Simulation summary

monoclinic FePt₂Cu₂ (space group C2/m, monoclinic) was studied in r2SCAN, where its energy above the hull (EAH) equals 70 meV per atom, its cohesive energy of the solid equals 4.96 eV atom⁻¹, its DOS at the Fermi level equals 0.40 per eV per atom, its band-structure Sommerfeld coefficient γ_band equals 4.75 mJ/(mol K²), its mass density equals 14.28 g cm⁻³ and its SOC-corrected formation energy equals -0.181 eV atom⁻¹.
Within r2SCAN+U+rVV10, rhombohedral CsCdCo₂Br₈ (space group R3̄, rhombohedral) is found to have an energy above the hull (EAH) of 93 meV per atom, a DOS at the Fermi level of 0.89 per eV per atom, a band-structure Sommerfeld coefficient γ_band of 25.2 mJ/(mol K²) and a mass density of 4.56 g cm⁻³.
Within r2SCAN, Mg6Ni5Cu (space group Cmmm) is found to have an energy above the hull (EAH) of 64 meV per atom, a cohesive energy of the solid of 3.20 eV atom⁻¹, a DOS at the Fermi level of 0.39 per eV per atom, a band-structure Sommerfeld coefficient γ_band of 11.0 mJ/(mol K²) and a mass density of 4.98 g cm⁻³.
tetragonal VCo₄Al₃ (space group P4/mmm, tetragonal) was studied in PBEsol+DMFT, where its Sommerfeld coefficient γ equals 33.296 mJ/(mol K²).
Within r2SCAN, orthorhombic La₂(SeO₃)₃ (space group Pnma, orthorhombic) is found to have a heat capacity at constant volume (50 K) of 67 J/(mol K), a heat capacity at constant volume (100 K) of 144 J/(mol K), a heat capacity at constant volume (200 K) of 227 J/(mol K), a heat capacity at constant volume (298 K) of 272 J/(mol K), a heat capacity at constant volume (600 K) of 323 J/(mol K) and a heat capacity at constant volume (1000 K) of 339 J/(mol K).
Within r2SCAN, cubic BaSr₃Zn (space group Pm3̄m, cubic) is found to have an energy above the hull (EAH) of 45 meV per atom, a cohesive energy of the solid of 1.82 eV atom⁻¹, a DOS at the Fermi level of 0.56 per eV per atom, a band-structure Sommerfeld coefficient γ_band of 6.65 mJ/(mol K²) and a mass density of 3.00 g cm⁻³.
Within r2SCAN, CdC2O4 (space group P21/c) is found to have a 50 K vibrational entropy of 12.6 J/(mol K), a 100 K vibrational entropy of 39.9 J/(mol K), a 200 K vibrational entropy of 88.2 J/(mol K), a 298 K vibrational entropy of 127.4 J/(mol K), a 600 K vibrational entropy of 214.2 J/(mol K) and a 1000 K vibrational entropy of 291.2 J/(mol K).
Within r2SCAN, harmonic, at constant volume, cubic Ti₃AlC₄ (space group Pm3̄m, cubic) is found to have a harmonic heat capacity at 298 K by r2SCAN of 140.8 J/(mol K).